With r²SCAN+rVV10, we obtain for Cs2LiTlBi2 in Ibam an energy above the ground-state hull of 12 meV atom⁻¹, an E<sub>coh</sub> of 2.25 eV per atom, a density of states at the Fermi energy of 0.06 per eV per atom, a bare electronic specific heat coefficient γ of 0.84 mJ/(mol K²), a mass per unit volume of 6.37 g/cm³ and a formation enthalpy with spin-orbit coupling of -0.497 eV per atom.

Calculations on hexagonal Y<sub>2</sub>Ni<sub>2</sub>Te in P-6m2 (biaxial ε<sub>∥</sub> = +1%, (0001) plane) with PBEsol+DMFT yield a Sommerfeld coefficient γ of 11.825 mJ/(mol K²).

With r²SCAN, we obtain for ScTa3Ru4 in Pmmm an energy above the ground-state hull of 47 meV atom⁻¹, an E<sub>coh</sub> of 7.14 eV per atom, a density of states at the Fermi energy of 0.77 per eV per atom, a bare electronic specific heat coefficient γ of 14.56 mJ/(mol K²), a mass per unit volume of 13.02 g/cm³ and a formation enthalpy with spin-orbit coupling of -0.515 eV per atom.

With r²SCAN, we obtain for orthorhombic Y<sub>2</sub>Pd<sub>2</sub>Al in Immm an energy above the ground-state hull of 24 meV atom⁻¹, an E<sub>coh</sub> of 4.90 eV per atom, a density of states at the Fermi energy of 0.57 per eV per atom, a bare electronic specific heat coefficient γ of 6.65 mJ/(mol K²) and a mass per unit volume of 6.64 g/cm³.

With r²SCAN, we obtain for cubic Zr<sub>2</sub>IrCu in Fm-3m an energy above the ground-state hull of 90 meV atom⁻¹, an E<sub>coh</sub> of 6.15 eV per atom, a density of states at the Fermi energy of 0.78 per eV per atom, a bare electronic specific heat coefficient γ of 7.40 mJ/(mol K²), a mass per unit volume of 10.32 g/cm³ and a formation enthalpy with spin-orbit coupling of -0.552 eV per atom.

Calculations on monoclinic SmTiO<sub>3</sub>Cl in C2/m with r²SCAN yield a heat capacity C<sub>v</sub> at 50 K of 23.4 J/(mol K), a heat capacity C<sub>v</sub> at 100 K of 57.6 J/(mol K), a heat capacity C<sub>v</sub> at 200 K of 99.6 J/(mol K), a heat capacity C<sub>v</sub> at 298 K of 120.0 J/(mol K), a heat capacity C<sub>v</sub> at 600 K of 140.4 J/(mol K) and a heat capacity C<sub>v</sub> at 1000 K of 146.4 J/(mol K).

Calculations on orthorhombic MgCoPdO<sub>4</sub> in Imma with r²SCAN+U yield a vibrational entropy at 50 K of 4.9 J/(mol K), a vibrational entropy at 100 K of 22.4 J/(mol K), a vibrational entropy at 200 K of 70.7 J/(mol K), a vibrational entropy at 298 K of 117.6 J/(mol K), a vibrational entropy at 600 K of 221.2 J/(mol K) and a vibrational entropy at 1000 K of 306.6 J/(mol K).

With r²SCAN, we obtain for orthorhombic PdPt<sub>2</sub>AuO<sub>6</sub> in Cmmm an energy above the ground-state hull of 60 meV atom⁻¹, an E<sub>coh</sub> of 4.06 eV per atom, a density of states at the Fermi energy of 0.13 per eV per atom, a bare electronic specific heat coefficient γ of 3.0 mJ/(mol K²), a mass per unit volume of 11.15 g/cm³ and a formation enthalpy with spin-orbit coupling of -0.480 eV per atom.

Calculations on tetragonal Ti<sub>3</sub>FeRh<sub>2</sub> in P4/mmm with PBEsol+DMFT yield a Sommerfeld coefficient γ of 17.532 mJ/(mol K²).

Calculations on rhombohedral Cu<sub>3</sub>PtO<sub>6</sub> in R3 with r²SCAN yield a vibrational entropy at 50 K of 9 J/(mol K), a vibrational entropy at 100 K of 38 J/(mol K), a vibrational entropy at 200 K of 113 J/(mol K), a vibrational entropy at 298 K of 182 J/(mol K), a vibrational entropy at 600 K of 333 J/(mol K) and a vibrational entropy at 1000 K of 455 J/(mol K).

Calculations on orthorhombic NaLi<sub>2</sub>In<sub>6</sub> in Immm with r²SCAN yield an energy above the ground-state hull of 19 meV atom⁻¹, an E<sub>coh</sub> of 2.32 eV per atom, a density of states at the Fermi energy of 0.25 per eV per atom, a bare electronic specific heat coefficient γ of 5.22 mJ/(mol K²) and a mass per unit volume of 5.58 g/cm³.

Calculations on tetragonal Ni<sub>5</sub>SbTe<sub>2</sub> in I4/mmm with PBEsol+DMFT yield a Sommerfeld coefficient γ of 18.592 mJ/(mol K²).

Calculations on MgSnN2 in R-3m with r²SCAN, harmonic yield a band-edge frequency ratio f<sub>upper</sub>/f<sub>lower</sub> of the first phononic bandgap calculated with r2SCAN (1 if no gap exists) of 1, a r2SCAN ZPE of 67.1 meV atom⁻¹ and a S<sub>vib</sub>(298 K, r2SCAN) of 69.2 J/(mol K).

Calculations on hexagonal Hf<sub>4</sub>Zr<sub>3</sub> in P6<sub>3</sub>/m with r²SCAN yield an energy above the ground-state hull of 27 meV atom⁻¹, an E<sub>coh</sub> of 6.07 eV per atom, a density of states at the Fermi energy of 0.71 per eV per atom, a bare electronic specific heat coefficient γ of 11.69 mJ/(mol K²), a mass per unit volume of 10.25 g/cm³ and a formation enthalpy with spin-orbit coupling of 0.006 eV per atom.

With r²SCAN, we obtain for monoclinic Pd<sub>2</sub>O<sub>2</sub>F<sub>3</sub> in C2/c a vibrational entropy at 50 K of 7.7 J/(mol K), a vibrational entropy at 100 K of 30.8 J/(mol K), a vibrational entropy at 200 K of 88.2 J/(mol K), a vibrational entropy at 298 K of 138.6 J/(mol K), a vibrational entropy at 600 K of 245.7 J/(mol K) and a vibrational entropy at 1000 K of 331.1 J/(mol K).

Calculations on orthorhombic BaSi<sub>6</sub>ON<sub>8</sub> in Imm2 with r²SCAN yield a vibrational entropy at 50 K of 14 J/(mol K), a vibrational entropy at 100 K of 45 J/(mol K), a vibrational entropy at 200 K of 123 J/(mol K), a vibrational entropy at 298 K of 200 J/(mol K), a vibrational entropy at 600 K of 398 J/(mol K) and a vibrational entropy at 1000 K of 581 J/(mol K).

Calculations on BaMn2Sn2 in I4/mmm with r²SCAN yield an energy above the ground-state hull of 0.0 meV atom⁻¹, an E<sub>coh</sub> of 3.44 eV per atom, a density of states at the Fermi energy of 0.14 per eV per atom, a bare electronic specific heat coefficient γ of 1.65 mJ/(mol K²), a mass per unit volume of 6.05 g/cm³ and a formation enthalpy with spin-orbit coupling of -0.438 eV per atom.

With r²SCAN, we obtain for Ba3MgPtO6 in R-3c a heat capacity C<sub>v</sub> at 50 K of 51 J/(mol K), a heat capacity C<sub>v</sub> at 100 K of 114 J/(mol K), a heat capacity C<sub>v</sub> at 200 K of 194 J/(mol K), a heat capacity C<sub>v</sub> at 298 K of 229 J/(mol K), a heat capacity C<sub>v</sub> at 600 K of 261 J/(mol K) and a heat capacity C<sub>v</sub> at 1000 K of 270 J/(mol K).

With r²SCAN, we obtain for cubic InGa<sub>4</sub>Bi in F-43m an energy above the ground-state hull of 218 meV atom⁻¹, an E<sub>coh</sub> of 2.48 eV per atom, a density of states at the Fermi energy of 0.50 per eV per atom, a bare electronic specific heat coefficient γ of 7.08 mJ/(mol K²), a mass per unit volume of 7.60 g/cm³ and a formation enthalpy with spin-orbit coupling of 0.185 eV per atom.

Calculations on orthorhombic TiW<sub>4</sub>B<sub>6</sub> in Cmmm with r²SCAN yield an energy above the ground-state hull of 10 meV atom⁻¹, an E<sub>coh</sub> of 7.27 eV per atom, a density of states at the Fermi energy of 0.33 per eV per atom, a bare electronic specific heat coefficient γ of 8.5 mJ/(mol K²), a mass per unit volume of 13.03 g/cm³ and a formation enthalpy with spin-orbit coupling of -0.553 eV per atom.

Calculations on BaAu4 in I4/mmm with r²SCAN yield an energy above the ground-state hull of 38 meV atom⁻¹, an E<sub>coh</sub> of 3.66 eV per atom, a density of states at the Fermi energy of 0.18 per eV per atom, a bare electronic specific heat coefficient γ of 2.10 mJ/(mol K²), a mass per unit volume of 12.55 g/cm³ and a formation enthalpy with spin-orbit coupling of -0.502 eV per atom.

With PBEsol+DMFT, we obtain for Ti2S in P63/mmc a Sommerfeld coefficient γ of 5.547 mJ/(mol K²).

With r²SCAN+rVV10, we obtain for monoclinic MnUSe<sub>4</sub> in P2/m an energy above the ground-state hull of 92 meV atom⁻¹, an E<sub>coh</sub> of 4.40 eV per atom, a density of states at the Fermi energy of 0.29 per eV per atom, a bare electronic specific heat coefficient γ of 4.14 mJ/(mol K²), a mass per unit volume of 6.51 g/cm³ and a formation enthalpy with spin-orbit coupling of -1.043 eV per atom.

Calculations on tetragonal MnPd<sub>2</sub>Pt<sub>9</sub> in P4/mmm with r²SCAN yield an energy above the ground-state hull of 0.0 meV atom⁻¹, an E<sub>coh</sub> of 5.41 eV per atom, a density of states at the Fermi energy of 1.32 per eV per atom, a bare electronic specific heat coefficient γ of 37.3 mJ/(mol K²), a mass per unit volume of 18.55 g/cm³ and a formation enthalpy with spin-orbit coupling of -0.192 eV per atom.

Calculations on rhombohedral CaCuAu<sub>4</sub>Ga<sub>2</sub> in R-3m with r²SCAN yield an energy above the ground-state hull of 94 meV atom⁻¹, an E<sub>coh</sub> of 3.51 eV per atom, a density of states at the Fermi energy of 0.32 per eV per atom, a bare electronic specific heat coefficient γ of 6.08 mJ/(mol K²), a mass per unit volume of 11.55 g/cm³ and a formation enthalpy with spin-orbit coupling of -0.352 eV per atom.

With r²SCAN, we obtain for tetragonal SrPdCuSb<sub>2</sub> in P4/nmm an energy above the ground-state hull of 10 meV atom⁻¹, an E<sub>coh</sub> of 3.65 eV per atom, a density of states at the Fermi energy of 0.34 per eV per atom, a bare electronic specific heat coefficient γ of 4.05 mJ/(mol K²), a mass per unit volume of 7.23 g/cm³ and a formation enthalpy with spin-orbit coupling of -0.666 eV per atom.

Calculations on hexagonal CaCo<sub>2</sub>Ga<sub>9</sub> in P6/mmm with r²SCAN yield an energy above the ground-state hull of 14 meV atom⁻¹, an E<sub>coh</sub> of 3.37 eV per atom, a density of states at the Fermi energy of 0.15 per eV per atom, a bare electronic specific heat coefficient γ of 4.2 mJ/(mol K²) and a mass per unit volume of 6.51 g/cm³.

With r²SCAN, we obtain for tetragonal Cu<sub>2</sub>CdSiSe<sub>4</sub> in I-42m a vibrational entropy at 50 K of 44.8 J/(mol K), a vibrational entropy at 100 K of 115.2 J/(mol K), a vibrational entropy at 200 K of 222.4 J/(mol K), a vibrational entropy at 298 K of 294.4 J/(mol K), a vibrational entropy at 600 K of 428.8 J/(mol K) and a vibrational entropy at 1000 K of 529.6 J/(mol K).

With r²SCAN, we obtain for monoclinic Mg<sub>3</sub>Cu<sub>2</sub>Ga<sub>4</sub> in C2/m an energy above the ground-state hull of 50 meV atom⁻¹, an E<sub>coh</sub> of 2.85 eV per atom, a density of states at the Fermi energy of 0.28 per eV per atom, a bare electronic specific heat coefficient γ of 6.03 mJ/(mol K²) and a mass per unit volume of 5.26 g/cm³.

With r²SCAN, we obtain for monoclinic Ni<sub>2</sub>Pt<sub>6</sub>Ga in C2/m an energy above the ground-state hull of 26 meV atom⁻¹, an E<sub>coh</sub> of 5.39 eV per atom, a density of states at the Fermi energy of 0.61 per eV per atom, a bare electronic specific heat coefficient γ of 12.96 mJ/(mol K²), a mass per unit volume of 17.56 g/cm³ and a formation enthalpy with spin-orbit coupling of -0.239 eV per atom.

With r²SCAN, we obtain for tetragonal Ti<sub>5</sub>Co<sub>4</sub>Ir in P4/mmm an energy above the ground-state hull of 14 meV atom⁻¹, an E<sub>coh</sub> of 5.47 eV per atom, a density of states at the Fermi energy of 0.53 per eV per atom, a bare electronic specific heat coefficient γ of 12.6 mJ/(mol K²), a mass per unit volume of 8.11 g/cm³ and a formation enthalpy with spin-orbit coupling of -0.523 eV per atom.

Calculations on cubic Y<sub>4</sub>Pd<sub>12</sub>Zn in Im-3m with r²SCAN yield an energy above the ground-state hull of 0.0 meV atom⁻¹, an E<sub>coh</sub> of 4.82 eV per atom, a density of states at the Fermi energy of 0.14 per eV per atom, a bare electronic specific heat coefficient γ of 5.6 mJ/(mol K²) and a mass per unit volume of 9.56 g/cm³.